r2SCAN meta-GGA gives Li3Pd4Sb (space group I4/mmm) a volume-specific absorption cross-section σ_abs/V of a small sphere in H₂O (400–700 nm) of 23 μm²/μm³ and a volume-specific absorption cross-section σ_abs/V of a small sphere in H₂O (700–1350 nm) of 6.0 μm²/μm³.
r2SCAN meta-GGA predicts that Ce2NiN2 (space group I4/mmm) has a volume-specific absorption cross-section σ_abs/V of a small sphere in H₂O (400–700 nm) of 19 μm²/μm³ and a volume-specific absorption cross-section σ_abs/V of a small sphere in H₂O (700–1350 nm) of 7.4 μm²/μm³.
r²SCAN+rVV10 predicts that La4Bi2SbP (space group P2/m) has a volume-specific absorption cross-section σ_abs/V of a small sphere in H₂O (400–700 nm) of 11 μm²/μm³ and a volume-specific absorption cross-section σ_abs/V of a small sphere in H₂O (700–1350 nm) of 5.3 μm²/μm³.
r2SCAN meta-GGA predicts that Y2PdPt (space group P4/mmm) has a volume-specific absorption cross-section σ_abs/V of a small sphere in H₂O (400–700 nm) of 32 μm²/μm³ and a volume-specific absorption cross-section σ_abs/V of a small sphere in H₂O (700–1350 nm) of 7.8 μm²/μm³.